According to PBEsol, RbLi2BiBr3Cl3 [#1] (+1% equibiaxial strain in (100)) has a lowest q = 0 optical phonon frequency ν_opt (minus sign if imaginary) of 36.76 cm⁻¹, a ⟨ε_∞⟩ of 3.140 and an orientationally averaged refractive index in the long-wavelength limit of 1.772. At the r2SCAN level, monoclinic wolframite ScNbO4 (for T = 600 K) shows a κ_ph of 4.4 W/(m·K), a κ_L (isotopically pure) of 4.4 W/(m·K), a κ_L at 100 nm grain size of 3.7 W/(m·K), a phonon thermal diffusivity of 1.3 mm²/s, an isochoric heat capacity per unit volume of 3.28 MJ/(m³ K) and a heat-capacity-weighted anharmonic phonon linewidth as a percentage of frequency of 4.3. At the r2SCAN level, ThCd2Sn [#123] shows a main component V_zz of the EFG tensor at Th of 8.60 ×10²¹ V/m², a Th quadrupolar asymmetry parameter η_Q of 0.00, a modulus of the thorium nuclear quadrupole coupling e²Qq/h of 647 MHz, a highest Th NQR frequency of 194 MHz, a main component V_zz of the EFG tensor at Cd of 6.70 ×10²¹ V/m² and a Cd quadrupolar asymmetry parameter η_Q of 0.49. At the r2SCAN level, a (10-11)-oriented surface of Y10Ge3Sb3 [#189] (outermost layer a half layer of YGe, subsurface Y) shows a direction-averaged surface stress (tensile positive) of 0.6 N/m. At the HSE06 level, Rb4Ag2BiSb [Amm2] shows a computed band-gap energy of 1.60 eV. At the r2SCAN level, a neutral Co-on-As antisite defect (Co_As) in CoAsO4 [#30] (48-atom simulation cell) shows a total spin magnetic moment of the cell of 2 μ_B and a largest single-site spin moment (m_max) of 0.320 μ_B. According to MACE-MPA-0 (machine-learned potential), RhNi2Ag3 [#123] has an E_form of 0.30 eV per atom. At the r²SCAN+U level, CuTiF6 [#15] shows a total magnetic moment per atom of 0.00 μ_B/atom.